| Formula | Space group | Method | Result |
|---|---|---|---|
| YFe5Ga7 | Imm2, orthorhombic | r2SCAN | resistivity × MFP, worst axis 23.8 ×10⁻¹⁶ Ω m²; degree of transport spin polarisation 53 % |
| HfTiSi2 | Pmc21, orthorhombic | r2SCAN | resistivity × MFP, worst axis 35.7 ×10⁻¹⁶ Ω m² |
| TlIrO3 | R-3, rhombohedral | r2SCAN+rVV10 | resistivity × MFP, worst axis 377 ×10⁻¹⁶ Ω m² |
| Ti3ZnC | Cmcm, orthorhombic | r2SCAN | resistivity × MFP, worst axis 39.3 ×10⁻¹⁶ Ω m² |
| MgAuZn11 | C2/m, monoclinic | r2SCAN | resistivity × MFP, worst axis 13.0 ×10⁻¹⁶ Ω m² |
| Y2ScCSb | P4/mmm, tetragonal | r2SCAN | resistivity × MFP, worst axis 13.8 ×10⁻¹⁶ Ω m² |
| Zr3RhPt2In2Al | Amm2, orthorhombic | r2SCAN | resistivity × MFP, worst axis 144 ×10⁻¹⁶ Ω m² |
| Mn2NiIr | I-4m2 | r2SCAN | resistivity × MFP, worst axis 29.9 ×10⁻¹⁶ Ω m² |